Simulation summary

## O12PoY6 in R-3
DFT-HSE06 results
calculated least direct gap: 2.96 eV
calculated band gap with spin-orbit coupling: 2.88 eV
calculated least direct gap with spin-orbit coupling: 3.00 eV

## La2SnSb in Cmcm
r²SCAN+rVV10 results
shear modulus: 30.0 GPa
Young's modulus: 76.7 GPa
Poisson ratio: 0.28
density: 6.42 g/cm³
hydrostatic bulk modulus: 57.3 GPa
universal anisotropy index: 1.8

## Ba3O5Sc2Te in P4/mmm
DFT-r2SCAN results
electrons per atom (filled shells, Ba 5p): 5.9
band centre from the valence band top (filled shells, Ba 5p): -12.24 eV
electrons per atom (filled shells, Sc 3d): 1.3
band centre from the valence band top (filled shells, Sc 3d): -3.52 eV
electrons per atom (filled shells, O 2p): 5.1
band centre from the valence band top (filled shells, O 2p): -3.03 eV

## O4Rh2Sr in Pnma
DFT-r2SCAN results
volume: 11 Å³ per atom